Calculated properties

r2SCAN+U run on Ca3Ge3V2O12 (space group P-1) finished: total spin moment per formula unit = 0.00 μB
PBE+U run on Na3Ca2VO6 (space group Fddd) finished: magnetic moment = 0.00 μB/formula unit
r2SCAN run on OsPTe (space group P21/c, #14) finished: magnetic moment per formula unit = 0.00 μB
HSE06 run on Cu2CdSnTe4 (copper cadmium tin telluride) (space group I-42m, #121) finished: net magnetic moment = 0.00 μB per formula unit
rMS-RPBEl run on PbMnSb2O8 (space group Cmmm, #65) (remark: another spin order may be lower) finished: total spin moment = 3.50 μB/formula unit
r2SCAN run on PtPS (space group P21/c, #14) finished: total magnetic moment per formula unit = 0.00 μB
r2SCAN+rVV10 run on Na2CuVS4 (sodium copper vanadium sulfide) (space group Fddd, #70) finished: total magnetic moment = 0.00 μB/formula unit
r2SCAN+rVV10 run on YMnInTe3 (yttrium manganese indium telluride) (space group Cmcm, #63) finished: net magnetic moment = 0.00 μB per formula unit
MS2 run on Mo-Mn-Fe compound Mo2Mn3Fe (space group R-3m, #166) (remark: another spin order may be lower) finished: net moment = 2.28 μB/formula unit
r2SCAN run on TiRuO3 (titanium ruthenium oxide) (space group R-3m, #166) finished: magnetic moment per formula unit = 0.00 μB
PBEsol run on Tl3Si26 (thallium silicide) (space group P-3m1, #164) finished: total magnetic moment = 0.00 μB per formula unit
r2SCAN run on VZnBiCaO6 (space group Ama2, #40) finished: total magnetic moment = 0.00 μB/formula unit
r2SCAN run on Ru3Ir (space group P63/mmc) finished: magnetic moment = 0.00 μB per formula unit
r2SCAN+rVV10 run on Hg3As4O12I2 (space group C2/c) finished: magnetic moment = 0.00 μB/formula unit
PBE run on Pd-Cu compound Pd2Cu5 (space group P6/mmm, #191) finished: total spin moment = 0.00 μB/formula unit
PBEsol+U run on MgCd2CuO4 (space group Cmmm) (remark: another spin order may be lower) finished: magnetic moment = 1.00 μB/formula unit
r2SCANh run on Ga7Cd16BiAg8S32 (space group Cm, #8) finished: net magnetic moment = 0.00 μB per formula unit
PBE run on Hf-Ru-Ni compound Hf9Ru4Ni (space group P63/mmc, #194) finished: net magnetic moment = 0.00 μB/formula unit
PBE run on LaNdCuO4 (space group I4mm) (remark: another spin order may be lower) finished: total spin moment = 2.78 μB per formula unit
PBEsol run on SrPd2As2 (strontium palladium arsenide) (space group I4/mmm, #139) finished: net magnetic moment = 0.00 μB per formula unit
rev-vdW-DF2 run on Pd2MnSn (space group Fm-3m) finished: magnetic moment = 4.13 μB per formula unit
PBE run on K3NiSi4 (potassium nickel silicide) (space group Pmmn, #59) finished: magnetic moment = 0.00 μB/formula unit
N12 run on Co-Ni compound Co5Ni3 (space group Cmmm, #65) finished: magnetic moment = 9.68 μB/formula unit
r2SCAN run on TiVO4 (titanium vanadium oxide) (space group Cm, #8) finished: magnetic moment per formula unit = 1.00 μB